DFT results

DFT (r2SCAN) gives Ti₂Sm₂O₇ (space group Fd3̄m) a conventional cell volume (Z = 8) of 1071 Å³ and a volume per atom of 12.17 Å³. PET-OMat-S (machine-learned potential) gives CuNiRuTi₃ (space group P4mm) a conventional cell volume (Z = 1) of 85.67 Å³. r2SCAN+U predicts that Sn₂CeRbBr₈ (space group P1̄) has a conventional cell volume (Z = 1) of 468.1 Å³. AM05 gives CoLiBr₄ (space group I4̄) a conventional cell volume (Z = 2) of 372.6 Å³. TM gives MgRb₂GeTe₄ (space group I4̄2m) a conventional cell volume (16 atoms) of 543.0 Å³. PBE+D4 gives NaCl-type KBr a conventional cell volume (Z = 4) of 289.8 Å³ and a volume per atom of 36.23 Å³. DFT (r2SCAN) predicts that NiSb₃ (space group Im3̄) has a conventional cell volume (32 atoms) of 775.7 Å³. r2SCAN+D3(BJ)-ATM gives CuHg2AlS4 (space group I-4) a conventional cell volume (Z = 2) of 344.9 Å³.